CoNiGa2 (P4/mmm) | r²SCAN+DMFT at 600 K with a fixed double counting (remark: with mostly assumed scattering) | paramagnet's electronic thermal conductivity at 600 K by DMFT: 52.6 W/(m K)
TlSrRhF6 (Imma) | r²SCAN | mean electron effective mass: 2.30 electron masses
Ba5As3H (P63/mcm) | r²SCAN+rVV10 | calculated band gap: 0.89 eV
HoVB4 (Cmmm) | r²SCAN | phonon-limited resistivity at 300 K along the best direction in r2SCAN: 23.23 μΩ cm | ratio of the highest to the lowest resistivity by direction in r2SCAN: 1.40 | phonon-limited resistivity at 77 K by Ziman's formula in r2SCAN: 2.03 μΩ cm | rise of the phonon-limited resistivity with temperature at 300 K: 0.484 % per K | Drude lifetime of the electrons at 300 K in r2SCAN: 34.1 fs | plasma energy in r2SCAN: 2.25 eV
B5N2As3 (R3m), pressurized to 3 GPa | PET-OMat-S (machine-learned potential) | lowest optical phonon at the zone centre (negative if imaginary): 93.06 cm⁻¹
Ba2Ca3Mg2 (Cmmm), (0 0 1)-oriented surface, terminated by half a plane of CaMg2, with Ba2Ca2 beneath | r²SCAN | surface energy: 0.50 J/m²
La4PtTeSe2 (P2/m) | r²SCAN+rVV10 | states at the Fermi level: 0.63 per eV per atom
NaCuO (I4/mmm), neutral Na vacancy, Na-rich | r²SCAN | unrelaxed formation energy: 3.22 eV